monoclinic Tl$_{2}$TeI$_{6}$ (space group P2$_{1}$/c, #14); r²SCAN+rVV10; density of states effective mass for electrons: 1.2 m_e; electron effective density of states (Nc) at 300 K: 3.4e+19 per cm³; energy separation between the two lowest conduction bands: 0.00 eV; hole effective mass: 1.4 m_e; valence-band density-of-states effective mass: 3.3 m_e; N$_{V}$ (300 K): 1.5e+20 per cm³
orthorhombic SrAl$_{2}$Se$_{4}$ (space group Cccm, #66); a photodiode's simulation (drift-diffusion, with HSE06's gap and AMSET on r²SCAN's bands); photodiode 3 dB bandwidth: 4.37 GHz; bandwidth × quantum efficiency: 4.37 GHz; saturation photocurrent per unit area: 386.1 A/cm²; quantum efficiency at a wavelength of 213 nm: 100 %
tetragonal MnCo$_{2}$InC (space group P4/mmm, #123); DFT-r2SCAN; d$_{NN}$(Co–C): 1.96 Å; d$_{NN}$(Mn–C): 1.97 Å; d$_{NN}$(Mn–In): 2.77 Å
orthorhombic Zr$_{3}$Ni$_{4}$Si$_{4}$ (space group Immm, #71), neutral interstitial Si (Si$_{i}$), 33-atom cell; DFT-HSE06; electronic DOS in a window of about ±0.4 eV centered on the Fermi energy: 0.291 states/eV per atom
hexagonal Y$_{3}$Ni$_{2}$IrAl$_{3}$ (space group P$\bar{6}$2m, #189); DFT-r2SCAN (remark: the crystal is unstable); −ΔE for reaction with Mg(s): 0.95 eV per Mg atom
CaPd5 (space group P6/mmm); DFT-r2SCAN; ΔH$_{f}$: -0.4 eV atom⁻¹
tetragonal Sr$_{5}$Sb$_{3}$O (space group I4/mcm, #140); DFT-HSE06; largest absolute integrated magnetization in any Sb atomic sphere: 0.21 μ_B
Ti4Cu3Ni3 (space group Cmmm), 1 + 1 superlattice; HSEsol; calculated band-gap energy: 0.0 eV